DFT results

Q: What does BLYP give for a neutral Ni-on-Ag antisite defect in tetragonal Al5AgNi4 (space group P4/mmm, #123) (pure-element reservoirs, 40-atom supercell) (remark: doubtful: it includes the strain energy of another functional's geometry)?
A: The formation energy E_f is -1.29 eV.

Task: estimate the r²SCAN+rVV10 result for a neutral Al vacancy defect in rhombohedral ordered Ga0.5Al0.5Sb (space group R3m, #160) (Al-rich regime).
Answer: formation energy E_f 2.74 eV

Task: estimate the r2SCAN result for a neutral Nb vacancy defect in tetragonal Nb3Si (space group I-4, #82) (at (0.01, 0.14, 0.24), Wyckoff 8g, in the Nb-rich regime).
Answer: formation energy E_f 2.90 eV

Q: What does PBEsol give for a neutral As vacancy defect in rhombohedral PtLa8As3Te4 (space group R-3m, #166) (pure-element reservoirs, 32-atom supercell)?
A: The formation energy E_f is 3.92 eV.

Q: What does r2SCAN give for a neutral Mg vacancy defect in tetragonal Zn5AgCo2Mg2 (space group P4/mbm, #127) (Mg-rich regime)?
A: The formation energy E_f is 1.52 eV.

Q: What does optB88-vdW give for a neutral Pd vacancy defect (site 3 of 4) in tetragonal Pd9MnCa2 (space group P4/mmm, #123) (pure-element reservoirs, 24-atom supercell) (remark: doubtful: it includes the strain energy of another functional's geometry)?
A: The formation energy E_f is 1.18 eV.

Task: estimate the SCAN+rVV10 result for a neutral S vacancy (site 2 of 2) in La5AgS8 (space group I-4) (28-atom cell, from the pure elements) (remark: doubtful: it includes the strain energy of another functional's geometry).
Answer: formation energy E_f 3.60 eV

Task: estimate the mBEEF result for a neutral P-on-Al antisite in Ti6Al2P (space group P-62m) (54-atom cell, from the pure elements) (remark: doubtful: it includes the strain energy of another functional's geometry).
Answer: formation energy E_f -2.21 eV